DFT results

Ti3TaSe8 [P-3m1, trigonal] was studied in rev-vdW-DF2, where its theoretical energy gap equals 0.00 eV. Experimentally, unstrained GeSe (orthorhombic, Pnma) has a band gap of 1.16 eV. Within SCAN, GeSe [R-3m, rhombohedral] (in the unit cell of GeTe) is found to have a theoretical energy gap of 0.38 eV. Within HSE06, MnAs3 [Pnma] is found to have a theoretical energy gap of 0.00 eV. LiSrIrF6 [P312, trigonal] was studied in HSE06, where its theoretical energy gap equals 4.77 eV. Within rev-vdW-DF2, Hf3PtS3Se5 [P3m1, trigonal] (biaxially strained by -2% in the (0001) plane) (remark: doubtful: the gap is so narrow that the bands may be crossed or inverted) is found to have a theoretical energy gap of 0.02 eV. Within r2SCAN, Ni2PdSi4 [R-3m, rhombohedral] is found to have a theoretical energy gap of 0.00 eV. Mg2Hg2RhNi [C2, monoclinic] was studied in HISS, where its theoretical energy gap equals 0.00 eV. Ca3CdO4 [Pmmm] was studied in DD-r2SCANH, where its theoretical energy gap equals 4.84 eV. Within HSE06, SrIr2Si2 [I4/mmm, tetragonal] is found to have a theoretical energy gap of 0.00 eV. Mg2ZnO3 [I4/mmm, tetragonal] (uniaxial [001] strain of +0.8%) was studied in HSE06, where its theoretical energy gap equals 4.21 eV. Tl2SnTeSe [P21/m] was studied in HSE06, where its theoretical energy gap equals 0.00 eV. Within HSE06, CdC2O4 [P21/c] is found to have a theoretical energy gap of 5.13 eV.